First-principles data

ordered Hf0.5Ti2.5Sn2 (#83) (biaxial ε∥ = -0.75%, (001) plane) was studied in LDA, where its density of electronic states g(E) within roughly 0.2 eV on either side of the Fermi level equals 0.985 states/eV per atom.
Within r²SCAN, Ca2MnO3 (#71) is found to have a density of electronic states g(E) within roughly 0.2 eV on either side of the Fermi level of 0.112 states/eV per atom, a spin polarisation of the electronic states near the Fermi level of 8.09 % and a maximum local spin moment of 3.101 μ_B.